| formula | space group | theory | Fröhlich electron–LO-phonon coupling constant α for the conduction band | large-polaron binding energy E_p (electrons) [meV] | Fröhlich polaron mass for electrons [mₑ] | ε_static (polaron model input) |
|---|---|---|---|---|---|---|
| tetragonal AlGeLiSe4 | I-4, No. 82 | r2SCAN+rVV10 | 0.71 | 26.8 | 0.585 | 8.2 |